Computed values

Compound  Symmetry  Theory  Result
L12 Ni3Si  -  DFT (r2SCAN)  unit-cell volume 41.58 Å³; number of atoms in the cell 4
In3AlAsSb3  Amm2  PET-OMAD-S (machine-learned potential)  unit-cell volume (16 atoms) 503.4 Å³
MgSiPAs  Cc  DFT-PBEsol  unit-cell volume (Z = 4) 351.2 Å³; volume per atom 21.95 Å³
AlW4C3  P63/mmc  DFT-PBE  unit-cell volume 193.0 Å³; number of formula units Z 2
Sn2ZrS5Se  P3m1  r²SCAN+D3(BJ)  unit-cell volume 210.8 Å³; number of formula units Z 1; volume per atom 23.43 Å³
BiLi3Se4  I-42m  DFT-PBEsol  unit-cell volume 409.2 Å³; number of formula units Z 2
AlGa3P2NAs  Pm  DFT (LDA)  unit-cell volume 144.7 Å³; number of atoms in the cell 8
V2CaO4  Fd-3m  DFT (r2SCAN)  unit-cell volume 671.4 Å³; number of atoms in the cell 56
PF3  R3m  HSE06+D3  unit-cell volume (hexagonal axes) 954.0 Å³; number of atoms in the cell 36
C12H16K2MgN12O16  C2/m  r²SCAN+rVV10  unit-cell volume (Z = 2) 1117 Å³; volume per atom 9.470 Å³
CuLi2F4  P21/c  DFT (r2SCAN)  unit-cell volume (Z = 2) 133.7 Å³; volume per atom 9.547 Å³
Mg3NSb  Pm-3m  r²SCAN+SOC  unit-cell volume 81.95 Å³; number of atoms in the cell 5
Mg2Ru2Sn  I4/mmm  DFT (r2SCAN)  unit-cell volume (Z = 2) 166.1 Å³
Ag2SiSe3  Cmc21  DFT-PBEsol  unit-cell volume (24 atoms) 573.8 Å³
N2H9V2Cl5  Pm  r²SCAN+rVV10  unit-cell volume (18 atoms) 232.7 Å³
La4S2Cl3  P-3m1  r²SCAN+rVV10  unit-cell volume (Z = 1) 239.7 Å³
BaYTeSeH  Pmmm  DFT-PBEsol  unit-cell volume (Z = 1) 140.0 Å³
AlScO3  R3c  DFT-PBEsol  unit-cell volume (hexagonal axes) 292.5 Å³; number of formula units Z 6; volume per atom 9.750 Å³
Sc3K5F14  P4/mnc  DFT (r2SCAN)  unit-cell volume 720.7 Å³; number of formula units Z 2; volume per atom 16.38 Å³
Na32Mn7NbO32  P1  r²SCAN+U  unit-cell volume (Z = 1) 972.0 Å³
Pb5Se2Te3  I4/mmm  DFT (r2SCAN)  unit-cell volume 656.0 Å³; number of atoms in the cell 20; volume per atom 32.80 Å³
GaRuAc2  Pmmn  r²SCAN+rVV10  unit-cell volume (8 atoms) 224.7 Å³; volume per atom 28.09 Å³
Cu4AlTa  F-43m  DFT (r2SCAN)  unit-cell volume (24 atoms) 313.7 Å³; volume per atom 13.07 Å³
CoPtO2 delafossite  -  MACE-MPA-0 (machine-learned potential)  unit-cell volume (hexagonal axes) 130.4 Å³; number of formula units Z 3